## calcium silicide Ca₅Si₃ (space group I4/mcm)
r2SCAN meta-GGA results
elastic compliance sum S11 + S12 at 0 K: 11.4 1/TPa
s13(0 K): -4.85 1/TPa
s33(0 K): 20.3 1/TPa

## α-titanium
r2SCAN meta-GGA results
elastic compliance sum S11 + S12 at 0 K: 4.64 1/TPa
s13(0 K): -1.78 1/TPa
s33(0 K): 6.50 1/TPa